{"formula": "orthorhombic NbRhSi", "sg": "Pnma", "xc": "HSE06 with spin–orbit coupling", "S_undoped(300 K) with DOS scattering [uV/K]": -2, "S_undoped(600 K) with DOS scattering [uV/K]": -12, "S_undoped(900 K) with DOS scattering [uV/K]": -15}
{"formula": "Ba3Sr2Si2N6", "sg": "C2/c", "xc": "r²SCAN", "1D u_rms(Ba) at 298 K [Å]": 0.099, "1D u_rms(Sr) at 298 K [Å]": 0.090, "1D u_rms(Si) at 298 K [Å]": 0.073, "1D u_rms(N) at 298 K [Å]": 0.095}
{"formula": "orthorhombic Ag₃Au₂Ga₃", "sg": "Cmcm", "xc": "r²SCAN", "Ag 4d orbital occupancy per atom": 9.8, "occupied Ag 4d band centre relative to EF [eV]": -5.00, "Au 5d orbital occupancy per atom": 9.6, "occupied Au 5d band centre relative to EF [eV]": -5.22, "Ga 4s orbital occupancy per atom": 1.3, "occupied Ga 4s band centre relative to EF [eV]": -6.57}
{"formula": "monoclinic Rb₃U₂PuTe₆", "sg": "C2/m", "xc": "r2SCAN+rVV10", "Rb 4p orbital occupancy per atom": 6.0, "band center ε_4p − E_VBM of occupied Rb states [eV]": -12.03, "U 6d orbital occupancy per atom": 2.0, "U 5f orbital occupancy per atom": 3.1, "band center ε_5f − E_VBM of occupied U states [eV]": -0.29, "Pu 6d orbital occupancy per atom": 2.0}
{"formula": "Mg2Pt9Cu", "sg": "P4/mmm", "xc": "r²SCAN", "elastic tensor component C11 [GPa]": 291, "elastic tensor component C12 [GPa]": 180, "elastic tensor component C13 [GPa]": 179, "elastic tensor component C33 [GPa]": 292, "elastic tensor component C44 [GPa]": 101, "elastic tensor component C66 [GPa]": 102}
{"formula": "monoclinic Rb₃GdBr₂Cl₄", "sg": "C2", "xc": "r2SCAN+rVV10", "unsigned quadrupole coupling constant (QCC) of Br [MHz]": 46.2, "highest ν_NQR(Br) [MHz]": 23.8}
{"formula": "monoclinic La₄Ru₂In₅", "sg": "P2/m", "xc": "r²SCAN", "unscreened intraband plasma energy [eV]": 3.21, "lowest bare plasma energy over all polarisations [eV]": 2.72, "position of the lowest plasmon resonance [eV]": 12.10, "plasmonic FOM (−Re ε/Im ε) at 633 nm": 0.37, "percentage of solar radiation absorbed by an opaque slab [%]": 38, "T_vis of a 10 nm film [%]": 28}
{"formula": "trigonal La₂O₃(0001) on proustite Ag₃AsS₃(112̄0)", "xc": "r2SCAN+rVV10", "work of separation [J/m^2]": 0.68, "shortest film–substrate distance [Å]": 2.14, "dipole-induced potential shift at the interface [eV]": -0.60}
{"formula": "tetragonal CaCo₂Si₂", "sg": "I4/mmm", "xc": "GGA-PBEsol", "ρ(300 K) [μΩ cm]": 11.7}
{"formula": "monoclinic TlCr₂HfO₈", "sg": "P2/c", "xc": "r2SCAN+U", "partial DOS of Tl 6s states at EF per eV and Tl atom": 0.001, "partial DOS of Tl 6p states at EF per eV and Tl atom": 0.019, "partial DOS of Cr 3d states at EF per eV and Cr atom": 0.22, "partial DOS of Hf 5d states at EF per eV and Hf atom": 0.030, "partial DOS of O 2p states at EF per eV and O atom": 0.047}
{"formula": "monoclinic YScO₂(O₂)", "sg": "Cm", "case": "temperature: 300 K", "xc": "r²SCAN", "κL along a [W/(m K)]": 14, "κL along b [W/(m K)]": 12, "lattice thermal conductivity along the c axis [W/(m K)]": 11}
{"formula": "monoclinic TlPb₂NpCl₈", "sg": "P2/m", "xc": "r2SCAN+U", "Np-projected spin moment magnitude from a calculation with spin-orbit coupling [μB]": 3.57, "total spin magnetic moment with spin-orbit coupling [μB per formula unit]": 3.88}
{"formula": "monoclinic MgLaCu₂Ga₂", "sg": "C2/m", "case": "neutral La vacancy (VLa), 24-site supercell, all Δμ = 0 relative to the elemental phases", "xc": "GGA-PBEsol", "remark": "doubtful: it relaxed to a cell whose proportions differ from the given one's by over 8%", "formation energy [eV]": 3.81}
{"formula": "orthorhombic BaGa₂Se₄", "sg": "Cccm", "case": "Ga self-interstitial (Gaᵢ)", "xc": "DD-RSH-CAM", "remark": "further charges may be stable", "trap level Et − Ev (3+/+) [eV]": 0.37, "trap depth Ec − Et (3+/+) [eV]": 3.08, "trap level Et − Ev (+/0) [eV]": 3.38, "trap depth Ec − Et (+/0) [eV]": 0.06}
{"formula": "NbPd2Al", "sg": "P4/mmm", "case": "at 6 GPa", "xc": "HSE", "minimum optical phonon frequency ω_min at the Γ point (imaginary modes negative) [1/cm]": 121.7}
{"formula": "tetragonal Li₂CaGeO₄", "sg": "I4̄2m", "xc": "r²SCAN", "E_hull [meV atom⁻¹]": 0.0, "cohesive energy [eV atom⁻¹]": 5.01, "D_calc [g/cm^3]": 3.66}